| Crystal | Space group | System | Functional | Remark | Result | measured |
|---|---|---|---|---|---|---|
| B₃W₂(100) | #44 | 12.1 Å thick | HISS | doubtful: it includes the strain energy of another functional's geometry | surface energy 3.79 J/m² | - |
| Cu₂S₄SnZn | #121 | Hg substituting for Cu, 1/8 substitution | SevenNet-l3i5+D3(BJ) (machine-learned potential) | - | substitution energy 0.69 eV | - |
| AuS₂Sn | #166 | - | r²SCAN+rVV10 | - | daylight through a 10 nm film 53 %; width of hyperbolic range 0.24 eV; mean interband ε2 from 800 to 2500 nm 0.00 | - |
| ZrF4 | P21/c | - | r²SCAN | - | field gradient Vzz (Zr) 2.49 ×10²¹ V/m²; field gradient's asymmetry (Zr) 0.94; quadrupole coupling size (Zr) 10.6 MHz; highest NQR line (Zr) 2.84 MHz | - |
| Co₃Y₄ | #166 | - | r²SCAN | - | mean Bader charge (Y) 1.32 e; mean Bader charge (Co) -1.76 e | - |
| BMnSi | #11 | - | r²SCAN | The state that began with all its spins parallel has lost its moments, and lies 3.5 meV per spin above this order in r2SCAN, which is far less than parallel spins do in the model. So its spins don't follow the model, and none of these values can be relied on | Neel temperature 122 K; mean field temperature 186 K; magnon bandwidth 180 meV; fastest magnon speed 84 km/s | - |
| AlScSe₃ | #62 | calculated at 600 K | r²SCAN+rVV10 | - | median free path (heat carriers) 33 nm; median speed (heat carriers) 2.0 km/s; median lifetime (heat carriers) 16 ps | - |
| TeZn | #186 | under an applied pressure of 1 GPa | GW (G₀W₀@r²SCAN) | - | computed smallest direct gap 2.529 eV | TeZn (zinc blende, F-43m) at ambient pressure: band gap = 2.25 eV |
| Pd₂ScZn₁₀ | #69 | - | r²SCAN | - | reflectance (450 nm) 56 %; reflectance (550 nm) 55 %; reflectance (633 nm) 62 %; reflectance (650 nm) 64 % | - |
| Ge₄Ni₄Sc₃ | #71 | - | r²SCAN | - | field gradient Vzz (Ni) -2.93 ×10²¹ V/m²; field gradient's asymmetry (Ni) 0.57; quadrupole coupling size (Ni) 11.5 MHz; highest NQR line (Ni) 6.04 MHz | - |
| F₂OSe | #29 | under an applied pressure of 8 GPa | G0W0+BSE | - | binding energy of the lowest direct exciton 0.815 eV; refractive index at 589 nm with excitons 1.925 | - |
| CoTaTi | #69 | - | r²SCAN | - | shear modulus 44.4 GPa; Young's modulus 123 GPa; Poisson ratio 0.39; density 10.6 g/cm³; hydrostatic bulk modulus 182 GPa; universal anisotropy index 1.5 | - |
| AsNaS₂ | #15 | - | r²SCAN | - | formation energy -0.70 eV per atom | - |
| cubic O₃Y₂ | - | pair made of Zr substituting for Y and a vacancy on the O sublattice | HSE06 | at or just beyond a band edge in HSE06 | transition level above valence band (-2/-3) 5.89 eV; transition level below conduction band (-2/-3) -0.24 eV | - |
| CdHgTe₂ | #33 | - | HSE06+D3 | - | formation energy -0.32 eV per atom | - |
| Na3InP2 | Ibam | -3% biaxial strain in the (001) plane, other dimensions held | r²SCAN | - | mean distance to the nearest neighbour 2.696 Å; shortest distance from Na to its first shell of neighbours 2.765 Å; longest distance from Na to its first shell of neighbours 3.487 Å | - |